With r2SCAN, we obtain for K3NaV2O7 (C2/m) a per-atom electron population of the occupied K(3p) states of 6.0, a centroid of the occupied K 3p PDOS (E_VBM = 0) of -11.39 eV, a per-atom electron population of the occupied V(3d) states of 3.0, a centroid of the occupied V 3d PDOS (E_VBM = 0) of -2.71 eV, a per-atom electron population of the occupied O(2p) states of 4.9 and a centroid of the occupied O 2p PDOS (E_VBM = 0) of -1.66 eV. With r2SCAN, we obtain for ordered In2.5Ga0.5F4 (I-4) a per-atom electron population of the occupied In(5s) states of 1.6, a centroid of the occupied In 5s PDOS (E_VBM = 0) of -1.83 eV, a per-atom electron population of the occupied In(5p) states of 0.7, a centroid of the occupied In 5p PDOS (E_VBM = 0) of -3.04 eV, a per-atom electron population of the occupied Ga(4s) states of 0.4 and a centroid of the occupied Ga 4s PDOS (E_VBM = 0) of -7.90 eV. Calculations on AcCoSn2 (Cmcm) with r2SCAN yield a per-atom electron population of the occupied Sn(5s) states of 1.3, an occupied Sn 5s band centre relative to E_F of -7.66 eV, a per-atom electron population of the occupied Sn(5p) states of 2.8 and an occupied Sn 5p band centre relative to E_F of -2.82 eV. With r²SCAN+rVV10, we obtain for C38H30CuN4O4 (P-1) a per-atom electron population of the occupied C(2p) states of 2.8, a centroid of the occupied C 2p PDOS (E_VBM = 0) of -5.38 eV, a per-atom electron population of the occupied O(2p) states of 4.6 and a centroid of the occupied O 2p PDOS (E_VBM = 0) of -4.89 eV. Calculations on MgMnCo2C (P4/mmm) with r2SCAN yield a per-atom electron population of the occupied Mn(3d) states of 5.7, an occupied Mn 3d band centre relative to E_F of -2.85 eV, a per-atom electron population of the occupied Co(3d) states of 7.8, an occupied Co 3d band centre relative to E_F of -2.46 eV, a per-atom electron population of the occupied C(2p) states of 3.7 and an occupied C 2p band centre relative to E_F of -5.30 eV. Calculations on Zn2P2Se6 (R-3) with r²SCAN+rVV10 yield a per-atom electron population of the occupied Zn(3d) states of 10, a centroid of the occupied Zn 3d PDOS (E_VBM = 0) of -6.59 eV, a per-atom electron population of the occupied P(3p) states of 3.0, a per-atom electron population of the occupied Se(4p) states of 4.6 and a centroid of the occupied Se 4p PDOS (E_VBM = 0) of -2.68 eV. Calculations on β-Pb3(PO4)2 with r²SCAN+rVV10 yield a per-atom electron population of the occupied Pb(6s) states of 1.9, a centroid of the occupied Pb 6s PDOS (E_VBM = 0) of -5.25 eV, a per-atom electron population of the occupied Pb(6p) states of 0.8, a centroid of the occupied Pb 6p PDOS (E_VBM = 0) of -4.12 eV, a per-atom electron population of the occupied P(3p) states of 1.0 and a centroid of the occupied P 3p PDOS (E_VBM = 0) of -5.22 eV. Calculations on CoCu14Ga (Amm2) with r2SCAN yield a per-atom electron population of the occupied Ga(4p) states of 2.9 and an occupied Ga 4p band centre relative to E_F of -4.26 eV. With r2SCAN, we obtain for Y2MgC (P63/mmc) a per-atom electron population of the occupied Y(4d) states of 2.0, a per-atom electron population of the occupied C(2p) states of 3.4 and an occupied C 2p band centre relative to E_F of -1.79 eV. With r2SCAN, we obtain for Na2LiPdF6 (P21/c) a per-atom electron population of the occupied Pd(4d) states of 7.9, a centroid of the occupied Pd 4d PDOS (E_VBM = 0) of -3.27 eV, a per-atom electron population of the occupied F(2p) states of 5.7 and a centroid of the occupied F 2p PDOS (E_VBM = 0) of -3.84 eV. With r2SCAN, we obtain for Ti4C3Sb (P63/mmc) a per-atom electron population of the occupied Ti(3d) states of 2.8, an occupied Ti 3d band centre relative to E_F of -3.16 eV, a per-atom electron population of the occupied C(2p) states of 3.4, an occupied C 2p band centre relative to E_F of -3.57 eV, a per-atom electron population of the occupied Sb(5s) states of 1.6 and an occupied Sb 5s band centre relative to E_F of -10.45 eV. Calculations on Sr3In3Ga2 (Cmcm) with r2SCAN yield a per-atom electron population of the occupied In(5s) states of 1.3, an occupied In 5s band centre relative to E_F of -5.48 eV, a per-atom electron population of the occupied In(5p) states of 2.5, an occupied In 5p band centre relative to E_F of -2.03 eV, a per-atom electron population of the occupied Ga(4s) states of 1.2 and an occupied Ga 4s band centre relative to E_F of -6.28 eV. With r²SCAN+U, we obtain for LuMn2O5 (Pbam) a per-atom electron population of the occupied O(2p) states of 5.0 and a centroid of the occupied O 2p PDOS (E_VBM = 0) of -3.37 eV. With r2SCAN, we obtain for LuIn3 (Pm-3m) a per-atom electron population of the occupied Lu(5d) states of 2.4, an occupied Lu 5d band centre relative to E_F of -2.43 eV, a per-atom electron population of the occupied Lu(4f) states of 14, an occupied Lu 4f band centre relative to E_F of -5.51 eV, a per-atom electron population of the occupied In(5s) states of 1.1 and an occupied In 5s band centre relative to E_F of -5.60 eV. Calculations on AgZn2Ga8 (P-1) with r2SCAN yield a per-atom electron population of the occupied Ag(4d) states of 9.7, an occupied Ag 4d band centre relative to E_F of -5.51 eV, a per-atom electron population of the occupied Zn(3d) states of 9.9, an occupied Zn 3d band centre relative to E_F of -7.88 eV, a per-atom electron population of the occupied Ga(4s) states of 1.2 and an occupied Ga 4s band centre relative to E_F of -5.92 eV. With r²SCAN+rVV10, we obtain for Rb2CdGaSb2 (Ibam) a per-atom electron population of the occupied Rb(4p) states of 6.0, an occupied Rb 4p band centre relative to E_F of -12.79 eV, a per-atom electron population of the occupied Cd(4d) states of 10, an occupied Cd 4d band centre relative to E_F of -9.36 eV, a per-atom electron population of the occupied Ga(4s) states of 1.5 and an occupied Ga 4s band centre relative to E_F of -5.75 eV. Calculations on C2H4ClF6OSb (P21/c) with r²SCAN+rVV10 yield a per-atom electron population of the occupied Sb(5s) states of 0.6, a centroid of the occupied Sb 5s PDOS (E_VBM = 0) of -7.14 eV, a per-atom electron population of the occupied Sb(5p) states of 0.8, a centroid of the occupied Sb 5p PDOS (E_VBM = 0) of -4.01 eV, a per-atom electron population of the occupied H(1s) states of 0.7 and a centroid of the occupied H 1s PDOS (E_VBM = 0) of -4.48 eV. Calculations on CaPb3I2Br6 (C2/m) with r²SCAN+rVV10 yield a per-atom electron population of the occupied Pb(6s) states of 2.0, a centroid of the occupied Pb 6s PDOS (E_VBM = 0) of -6.68 eV, a per-atom electron population of the occupied Pb(6p) states of 1.4, a per-atom electron population of the occupied I(5p) states of 5.3, a centroid of the occupied I 5p PDOS (E_VBM = 0) of -1.24 eV and a per-atom electron population of the occupied Br(4p) states of 5.5. With r2SCAN, we obtain for Ba7Nb(BO3)6 (R-3) a per-atom electron population of the occupied Ba(5p) states of 5.9, a centroid of the occupied Ba 5p PDOS (E_VBM = 0) of -13.10 eV, a per-atom electron population of the occupied Nb(4d) states of 2.8, a centroid of the occupied Nb 4d PDOS (E_VBM = 0) of -4.93 eV, a per-atom electron population of the occupied B(2p) states of 1.0 and a centroid of the occupied B 2p PDOS (E_VBM = 0) of -6.48 eV. Calculations on Na2Al2O(BO3)2 (Cc) with r2SCAN yield a per-atom electron population of the occupied Al(3p) states of 0.7, a centroid of the occupied Al 3p PDOS (E_VBM = 0) of -3.40 eV, a per-atom electron population of the occupied B(2p) states of 1.1, a centroid of the occupied B 2p PDOS (E_VBM = 0) of -4.16 eV, a per-atom electron population of the occupied O(2p) states of 5.1 and a centroid of the occupied O 2p PDOS (E_VBM = 0) of -2.32 eV. Calculations on Rb3Pm3PaS8 (R-3m) with r²SCAN+rVV10 yield a per-atom electron population of the occupied S(3p) states of 4.8 and a centroid of the occupied S 3p PDOS (E_VBM = 0) of -3.43 eV. Calculations on C4H4N2O10V4Zn (Cmcm) with r²SCAN+rVV10 yield a per-atom electron population of the occupied Zn(3d) states of 9.9, a centroid of the occupied Zn 3d PDOS (E_VBM = 0) of -6.21 eV, a per-atom electron population of the occupied V(3d) states of 3.0, a centroid of the occupied V 3d PDOS (E_VBM = 0) of -4.82 eV, a per-atom electron population of the occupied C(2p) states of 2.4 and a centroid of the occupied C 2p PDOS (E_VBM = 0) of -6.87 eV. With r2SCAN, we obtain for ScRhPtAu (Pmmm) a per-atom electron population of the occupied Sc(3d) states of 1.8, an occupied Sc 3d band centre relative to E_F of -2.75 eV, a per-atom electron population of the occupied Rh(4d) states of 8.4, an occupied Rh 4d band centre relative to E_F of -1.92 eV, a per-atom electron population of the occupied Pt(5d) states of 9.0 and an occupied Pt 5d band centre relative to E_F of -3.10 eV. Calculations on CsCl-type SrCd with r2SCAN yield a per-atom electron population of the occupied Cd(4d) states of 10 and an occupied Cd 4d band centre relative to E_F of -8.92 eV. Calculations on BaPt5Sn3 (Cmcm) with r2SCAN yield a per-atom electron population of the occupied Ba(5p) states of 6.0, an occupied Ba 5p band centre relative to E_F of -13.68 eV, a per-atom electron population of the occupied Pt(5d) states of 9.1, an occupied Pt 5d band centre relative to E_F of -3.20 eV, a per-atom electron population of the occupied Sn(5s) states of 1.5 and an occupied Sn 5s band centre relative to E_F of -8.05 eV. With r2SCAN, we obtain for WSb2O6 (Aea2) a per-atom electron population of the occupied W(5d) states of 3.1, a centroid of the occupied W 5d PDOS (E_VBM = 0) of -5.11 eV, a per-atom electron population of the occupied Sb(5s) states of 1.6, a centroid of the occupied Sb 5s PDOS (E_VBM = 0) of -5.78 eV, a per-atom electron population of the occupied Sb(5p) states of 1.5 and a centroid of the occupied Sb 5p PDOS (E_VBM = 0) of -3.43 eV. Calculations on ThNi2B2C (I4/mmm) with r2SCAN yield a per-atom electron population of the occupied Th(6d) states of 2.5, an occupied Th 6d band centre relative to E_F of -3.75 eV, a per-atom electron population of the occupied Th(5f) states of 0.6, an occupied Th 5f band centre relative to E_F of -2.42 eV, a per-atom electron population of the occupied Ni(3d) states of 8.7 and an occupied Ni 3d band centre relative to E_F of -2.44 eV. Calculations on C3H6KNO5 (P21/c) with r²SCAN+rVV10 yield a per-atom electron population of the occupied N(2p) states of 3.5, a centroid of the occupied N 2p PDOS (E_VBM = 0) of -5.46 eV, a per-atom electron population of the occupied H(1s) states of 0.5 and a centroid of the occupied H 1s PDOS (E_VBM = 0) of -6.15 eV. With r2SCAN, we obtain for NbNiZn (Pmma) a per-atom electron population of the occupied Nb(4d) states of 4.6, an occupied Nb 4d band centre relative to E_F of -2.50 eV, a per-atom electron population of the occupied Ni(3d) states of 8.8, an occupied Ni 3d band centre relative to E_F of -2.23 eV, a per-atom electron population of the occupied Zn(3d) states of 9.9 and an occupied Zn 3d band centre relative to E_F of -7.66 eV. With r2SCAN, we obtain for Ca2PtGa3 (Cm) a per-atom electron population of the occupied Pt(5d) states of 9.2, an occupied Pt 5d band centre relative to E_F of -3.31 eV, a per-atom electron population of the occupied Ga(4s) states of 1.3, an occupied Ga 4s band centre relative to E_F of -6.41 eV, a per-atom electron population of the occupied Ga(4p) states of 2.5 and an occupied Ga 4p band centre relative to E_F of -2.72 eV. With r²SCAN+U, we obtain for CaMoF6 (C2/m) a per-atom electron population of the occupied Mo(4d) states of 3.4, a centroid of the occupied Mo 4d PDOS (E_VBM = 0) of -3.77 eV, a per-atom electron population of the occupied F(2p) states of 5.6 and a centroid of the occupied F 2p PDOS (E_VBM = 0) of -4.11 eV. With r2SCAN, we obtain for Sc2V4Cu3C3 (C2/c) a per-atom electron population of the occupied Sc(3d) states of 1.9, an occupied Sc 3d band centre relative to E_F of -2.46 eV, a per-atom electron population of the occupied V(3d) states of 3.9, an occupied V 3d band centre relative to E_F of -2.44 eV, a per-atom electron population of the occupied Cu(3d) states of 9.7 and an occupied Cu 3d band centre relative to E_F of -3.13 eV.